Computed values

Crystal & Symmetry & System & Theory & Remark & Theoretical energy band gap [eV] & experimental value \\
\hline
Cu1 Ga1 Hg2 S2 Se2 & Fmm2, No. 42 & periodic 1/1 multilayer & N12-SX & - & 0.66 & - \\
CdS & R3m & - & HSE06 hybrid DFT & - & 2.17 & CdS (hexagonal, P63mc): band gap = 2.42 eV \\
ordered TaTe$_{0.25}$Se$_{1.75}$ & P3m1, No. 156 & - & r2SCAN+D3(BJ) & - & 0.00 & - \\
Na4Cr3VO8 & R-3m & - & HSE06 hybrid DFT & - & 2.93 & - \\
P1 Sc4 Se3 & Pm-3m, No. 221 & -2% equibiaxial strain in (111) & HSE03 & - & 0.00 & - \\
Ba2Fe2OSe2F2 & I4/mmm & - & DFT-LDA & - & 0.00 & - \\
C$_{14}$H$_{16}$N$_{2}$O$_{4}$ & Pc, No. 7 & - & HSE06 hybrid DFT & - & 4.29 & - \\
Cs2BiF6 & Fm-3m & - & AM05 & doubtful: a missing or small moment may come from starting with too little spin, or none & 0.00 & - \\